First-principles data

We ran DFT-r2SCAN on a (010)-oriented Au3InSbBi surface (space group P2_1/m, no. 11) (4.1 Å slab) and found that its work function is 4.4 eV.
We ran DFT-r2SCAN on the (10-11) surface of Zr3Ti2Si3 (space group P63/mcm) and found that its work function is 3.4 eV.
When a (110)-oriented CuHfSc surface (space group I4mm, no. 107) (6.7 Å slab) is calculated with DFT-PBEsol, the work function is 3.5 eV.
When the (2-10) surface of Li2Mg2Ag5 (space group P-1) is calculated with DFT-r2SCAN, the work function is 3.6 eV.
We ran DFT-r2SCAN on a (111)-oriented ScGd3O surface (space group Pm-3m, no. 221) (terminated by half a plane of O over Gd3Sc) and found that its work function is 3.5 eV.
We ran DFT-r2SCAN on a (100)-oriented Mg3GeN surface (space group Pm-3m, no. 221) (terminated by MgGe over Mg2N) and found that its work function is 4.3 eV.
When a (001)-oriented Y5LaS6 surface (space group C2/m, no. 12) (terminated by 3 S over 3 Y) is calculated with DFT-r2SCAN, the work function is 5.3 eV.
When the (100) surface of Tm2Mn3Si5 (space group P4/mnc) (ending in Mn over Mn and Tm) is calculated with DFT-r2SCAN, the work function is 3.8 eV.
We ran DFT-HSE06 on the (111) surface of YbAl3 (space group Pm-3m) (9.7 Å film) and found that its work function is 3.6 eV.
We ran vdW-DF-cx on a (110)-oriented AlCuPtMn surface (space group F-43m, no. 216) (4.2 Å slab) and found that its work function is 4.3 eV.
When a film with its surfaces parallel to the (001) planes of vanadium tetraphosphide (film thickness ~8 Å) is calculated with DFT-r2SCAN, the work function is 5.2 eV.
When the (100) surface of Ni3Al7 (space group Im-3m) (ending in half a plane of Al over NiAl4) is calculated with DFT-r2SCAN, the work function is 4.2 eV.
When a (100)-oriented AlOs2Re3WV3 surface (space group I4/mmm, no. 139) is calculated with DFT-r2SCAN, the work function is 5.0 eV.
We ran r²SCAN+rVV10 on the (11-24) surface of W5N6 (space group P63/mcm) and found that its work function is 4.3 eV.
We ran HISS on the (10-10) surface of Sc6MnAs2 (space group P-62m) (12.5 Å film) and found that its work function is 2.8 eV.
We ran DFT-r2SCAN on a (11-20)-oriented Pb2PtNi surface (space group P-3m1, no. 164) (nonmagnetic calculation) and found that its work function is 4.3 eV.
We ran WC on the (11-20) surface of CuTiGe (space group P63mc) (4.1 Å film) and found that its work function is 4.2 eV.
When a (01-12)-oriented AlPdO2 surface (space group R-3m, no. 166) is calculated with DFT-r2SCAN, the work function is 5.0 eV.
We ran DFT-HSE06 on the (010) surface of PtSbSe (space group Pmn21) (5.2 Å film) (remark: doubtful) and found that its work function is 4.1 eV.
We ran DFT-r2SCAN on a (10-10)-oriented InCu4Mn surface (space group P6_3mc, no. 186) and found that its work function is 4.4 eV.
When a (021)-oriented NiNbTe5 surface (space group Cmcm, no. 63) (terminated by Te over Te, Ni and Te) is calculated with r²SCAN+rVV10, the work function is 5.1 eV.
When the (110) surface of PtGa (space group P213) is calculated with DFT-r2SCAN, the work function is 4.8 eV.
When a (011)-oriented V5SiC2 surface (space group Immm, no. 71) is calculated with DFT-r2SCAN, the work function is 4.1 eV.
We ran DFT (LDA) on the (110) surface of Fe2PtAu (space group P4/mmm) (7.6 Å film) and found that its work function is 5.3 eV.
We ran DFT-r2SCAN on a (001)-oriented ytterbium chromite surface (space group Pnma, no. 62) (terminated by 2 O over O) and found that its work function is 4.6 eV.
We ran DFT-HSE06 on a (010)-oriented Pt2MoGe3 surface (space group Pmc2_1, no. 26) (9.3 Å slab) and found that its work function is 4.2 eV.
When a (111)-oriented Ta5B6 surface (space group Cmmm, no. 65) is calculated with DFT-r2SCAN, the work function is 4.3 eV.
When a (100)-oriented Ag5Pd surface (space group Cmmm, no. 65) (4.0 Å slab) is calculated with DFT-HSE06, the work function is 4.4 eV.
When a (11-20)-oriented CoFe6Mn surface (space group R-3m, no. 166) is calculated with DFT-r2SCAN, the work function is 4.7 eV.
When a (013)-oriented Ga4Mg7Sr3 surface (space group Immm, no. 71) is calculated with DFT-r2SCAN, the work function is 2.9 eV.
We ran DFT-r2SCAN on the (001) surface of Pt5InSi (space group P4/mmm) (ending in 2 Pt over Si) and found that its work function is 5.4 eV.
When a (014)-oriented ordered TiGe0.25Si0.75 surface (space group P2_1/m, no. 11) (terminated by GeSi3 over 4 Ti) is calculated with DFT-r2SCAN, the work function is 4.4 eV.